Calculated properties

With r2SCAN meta-GGA, we obtain for Pb₂Fr₅F₉ in I4/mmm a volume of the conventional unit cell of 847.7 Å³ and a number of formula units Z of 2.

With r2SCAN meta-GGA, we obtain for rutile HfO₂ in P4₂/mnm a unit cell volume (6 atoms) of 74.36 Å³.

Calculations on Sn2Si6GeC7 in Imm2 with DFT (PBE) yield a cell volume of 420.4 Å³ and a number of formula units Z of 2.

With r2SCAN meta-GGA, we obtain for Mg2ZrRu4Ge in P4/mmm a unit-cell volume of 119.8 Å³ and a number of formula units Z of 1.